Cr3C2 (Cmcm) by DFT (PBE) -> crystal density 6.69 g cm⁻³, cohesive energy of the solid 5.70 eV atom⁻¹, electronic density of states at the Fermi level N(E_F) 0.71 per eV per atom; vs expt.: Cr3C2 (Pnma): cohesive energy 5.59 eV per atom (from measured formation heat and elemental cohesive energies); Cr3C2 (orthorhombic, Pnma): density 6.68 g/cm³ (X-ray density)
KScS2 (R-3m) by r2SCAN+rVV10 -> crystal density 2.71 g cm⁻³, formation energy ΔE_cp relative to the most competing phases -102 meV/atom, cohesive energy of the solid 4.88 eV atom⁻¹
Ca4MgO5 (R-3m) by r2SCAN+U -> crystal density 3.42 g cm⁻³
TlGaBr2F2 (P4/mmm) by r2SCAN meta-GGA -> crystal density 5.90 g cm⁻³
KCaAs (P63/mmc) by optB86b-vdW -> crystal density 3.22 g cm⁻³, formation energy ΔE_cp relative to the most competing phases 71 meV/atom
NaCl-type silver fluoride by r2SCAN meta-GGA -> crystal density 7.07 g cm⁻³, cohesive energy of the solid 3.01 eV atom⁻¹, electronic density of states at the Fermi level N(E_F) 0.06 per eV per atom; vs expt.: density 7.076 g/cm³ (293 K), cohesive energy 571 kJ/mol (heats of formation)
Cr3CAs (Cmcm), no spin by r2SCAN meta-GGA -> crystal density 7.30 g cm⁻³, cohesive energy of the solid 4.10 eV atom⁻¹, electronic density of states at the Fermi level N(E_F) 1.06 per eV per atom
NaTlMnI4 (I-4) by r2SCAN meta-GGA -> crystal density 3.91 g cm⁻³, formation energy ΔE_cp relative to the most competing phases 73 meV/atom, cohesive energy of the solid 2.55 eV atom⁻¹
Gd2Ni17 (R-3m) by r2SCAN meta-GGA -> crystal density 9.31 g cm⁻³, formation energy ΔE_cp relative to the most competing phases 18 meV/atom, cohesive energy of the solid 4.74 eV atom⁻¹, electronic density of states at the Fermi level N(E_F) 1.05 per eV per atom; vs expt.: Gd2Ni17 (P63/mmc): density 8.796 g/cm³ (from lattice constants)
MoGa2 (Fddd) by r2SCAN meta-GGA -> crystal density 8.59 g cm⁻³, cohesive energy of the solid 3.86 eV atom⁻¹, electronic density of states at the Fermi level N(E_F) 0.421 per eV per atom
zinc-blende AlP (F-43m), -4.5% biaxial strain in the (001) plane by DFT (PBEsol) -> crystal density 2.474 g cm⁻³, nearest-neighbor distance averaged over all atoms 2.333 Å, smallest first-neighbour distance of aluminum 2.333 Å, longest Al bond length in the first coordination shell 2.333 Å, lattice strain perpendicular to the (001) planes 4.406 %; vs expt.: unstrained AlP (cubic, F-43m): density 2.4 g/cm³ (300 K)
AlGeTe (R-3m) by r2SCAN+rVV10 -> crystal density 4.47 g cm⁻³, cohesive energy of the solid 3.77 eV atom⁻¹